{"compound": "ordered Cd₀.₅Zn₀.₅S₀.₇₅Te₀.₂₅", "space_group": "Pm", "method": "PBE", "volume of the unit cell [Å³]": 203.0, "number of atoms in the cell": 8}
{"compound": "InPdLi₂", "space_group": "F4̄3m", "method": "PBEsol", "volume of the unit cell (16 atoms) [Å³]": 251.2, "volume per atom [Å³]": 15.70}
{"compound": "Y₅Si₂", "space_group": "Pnma", "method": "r2SCAN", "volume of the unit cell [Å³]": 1535, "number of atoms in the cell": 56}
{"compound": "Cd₃PbSe₄", "space_group": "R3m", "method": "SevenNet-0 (machine-learned potential)", "volume of the unit cell (hexagonal axes, Z = 3) [Å³]": 770.0}
{"compound": "Al₂In₂PAs₃", "space_group": "P4̄m2", "method": "r2SCAN", "volume of the unit cell [Å³]": 198.9, "number of formula units Z": 1}
{"compound": "Al₂Ru", "space_group": "I4/mmm", "method": "LDA", "volume of the unit cell (6 atoms) [Å³]": 80.22, "volume per atom [Å³]": 13.37}
{"compound": "CdPt₆Sc", "space_group": "P4/mmm", "method": "HSE06", "volume of the unit cell [Å³]": 126.4, "number of formula units Z": 1}
{"compound": "In₃NiCo₂", "space_group": "P4/mmm", "method": "MACE-MPA-0 (machine-learned potential)", "volume of the unit cell (Z = 1) [Å³]": 92.28}
{"compound": "NiSrSi₂", "space_group": "R3̄m", "method": "r2SCAN", "volume of the unit cell (hexagonal axes) [Å³]": 227.2, "number of atoms in the cell": 12, "volume per atom [Å³]": 18.93}
{"compound": "TaSTe", "space_group": "P6̄m2", "method": "PBE+D3(BJ)", "volume of the unit cell [Å³]": 128.7, "number of formula units Z": 2}
{"compound": "wurtzite cadmium monosulfide", "space_group": "P6₃mc", "method": "PBE", "volume of the unit cell [Å³]": 103.6, "number of formula units Z": 2, "volume per atom [Å³]": 25.89}
{"compound": "AgGaO₂ (silver gallate)", "space_group": "P3m1", "method": "r2SCAN", "volume of the unit cell (Z = 1) [Å³]": 53.23}
{"compound": "Ba₅As₂OTe", "space_group": "P4/mmm", "method": "LAK", "volume of the unit cell [Å³]": 337.3, "number of formula units Z": 1}
{"compound": "TiS", "space_group": "P63/mmc", "method": "PBEsol", "volume of the unit cell [Å³]": 57.11, "number of formula units Z": 2}
{"compound": "Au₄AgNi", "space_group": "P4/mmm", "method": "r2SCAN", "volume of the unit cell (6 atoms) [Å³]": 98.04, "volume per atom [Å³]": 16.34}
{"compound": "SrRu2Al10", "space_group": "Cmcm", "method": "r2SCAN", "volume of the unit cell (52 atoms) [Å³]": 862.7}
{"compound": "CdZnTe2", "space_group": "P4/mmm", "method": "r2SCAN", "volume of the unit cell [Å³]": 103.5, "number of atoms in the cell": 4}
{"compound": "Pb₃Sn₂CGe₄", "space_group": "R3m", "method": "PET-MAD-S 1.6 (machine-learned potential)", "volume of the unit cell (hexagonal axes, Z = 3) [Å³]": 845.7}
{"compound": "Al₂Zn₂La", "space_group": "I4/mmm", "method": "r2SCAN", "volume of the unit cell [Å³]": 197.5, "number of formula units Z": 2}
{"compound": "Ga₃Ta₅Ti₂C₄", "space_group": "R3̄m", "method": "r2SCAN", "volume of the unit cell (hexagonal axes) [Å³]": 573.3, "number of atoms in the cell": 42}
{"compound": "Ga₄SbP₃", "space_group": "P4̄3m", "method": "PET-OMAD-S (machine-learned potential)", "volume of the unit cell [Å³]": 176.1, "number of formula units Z": 1, "volume per atom [Å³]": 22.01}
{"compound": "GeSi₃", "space_group": "C2/m", "method": "GFN1-xTB (tight binding)", "volume of the unit cell [Å³]": 360.1, "number of formula units Z": 4}
{"compound": "MnCo", "space_group": "P4/mmm", "method": "rMS-RPBEl", "volume of the unit cell (2 atoms) [Å³]": 21.50, "volume per atom [Å³]": 10.75}
{"compound": "In₂Ga₃P₄Sb", "space_group": "Imm2", "method": "PBEsol", "volume of the unit cell [Å³]": 474.2, "number of formula units Z": 2}